Calculated properties

1. B19 WIr: PBE mass density 20.62 g/cm3, energy above the lowest-energy combination of other phases -68 meV/atom, E_coh per atom 8.17 eV/atom, total DOS at the Fermi energy 0.62 per eV per atom
2. NaO3 (sodium ozonide) (space group Imm2): PBEsol mass density 2.19 g/cm3
3. Sr6HgIn4 (space group P4/mmm): r2SCAN mass density 4.99 g/cm3, energy above the lowest-energy combination of other phases 52 meV/atom, E_coh per atom 2.37 eV/atom, total DOS at the Fermi energy 0.59 per eV per atom
4. AgCoF5 (space group C2/c): r2SCAN mass density 4.60 g/cm3, E_coh per atom 3.52 eV/atom
5. CaIrIn4 (space group Pmma): r2SCAN mass density 8.26 g/cm3, energy above the lowest-energy combination of other phases -17 meV/atom, E_coh per atom 3.60 eV/atom, total DOS at the Fermi energy 0.21 per eV per atom
6. Mn2TlSbSe (space group I4mm): r2SCAN mass density 6.42 g/cm3, E_coh per atom 3.18 eV/atom
7. K2Na3Au5H15 (space group I4/mmm): r2SCAN mass density 6.05 g/cm3, energy above the lowest-energy combination of other phases 37 meV/atom, E_coh per atom 2.45 eV/atom
8. Y6WO12 (space group R-3): r²SCAN+rVV10 mass density 5.94 g/cm3, energy above the lowest-energy combination of other phases -10 meV/atom, E_coh per atom 7.29 eV/atom; vs measured: Y6WO12 (Fm-3m): density = 6000 kg/m³
9. Ac2MgGeO6 (space group Fm-3m): r2SCAN mass density 8.79 g/cm3, energy above the lowest-energy combination of other phases -28 meV/atom, E_coh per atom 6.09 eV/atom
10. V3Ni12Rh8B6 (space group Fm-3m): r2SCAN mass density 9.32 g/cm3, energy above the lowest-energy combination of other phases -25 meV/atom, E_coh per atom 5.57 eV/atom, total DOS at the Fermi energy 0.59 per eV per atom
11. GdFe4Ga2Al6 (space group Immm): r2SCAN mass density 5.93 g/cm3, energy above the lowest-energy combination of other phases 20 meV/atom, E_coh per atom 4.18 eV/atom, total DOS at the Fermi energy 0.49 per eV per atom
12. Ca(ClO2)2 (space group C2): r2SCAN mass density 2.24 g/cm3, E_coh per atom 3.09 eV/atom; vs measured: Ca(ClO2)2 (phase not stated): density = 2.71 g/cm³ (298 K)